When Sb$_{4}$Se$_{3}$S$_{3}$ (space group Pmc2$_{1}$) is calculated with r2SCAN+rVV10, the isochoric heat capacity (50 K) is 101 J/(mol K), the isochoric heat capacity (100 K) is 176 J/(mol K), the isochoric heat capacity (200 K) is 225 J/(mol K), the isochoric heat capacity (298 K) is 238 J/(mol K), the isochoric heat capacity (600 K) is 246 J/(mol K) and the isochoric heat capacity (1000 K) is 248 J/(mol K). We ran r2SCAN meta-GGA on BaAg$_{2}$SnS$_{4}$ (space group I222) and found that its isochoric heat capacity (50 K) is 84.0 J/(mol K), its isochoric heat capacity (100 K) is 133.6 J/(mol K), its isochoric heat capacity (200 K) is 173.6 J/(mol K), its isochoric heat capacity (298 K) is 186.4 J/(mol K), its isochoric heat capacity (600 K) is 196.0 J/(mol K) and its isochoric heat capacity (1000 K) is 198.4 J/(mol K).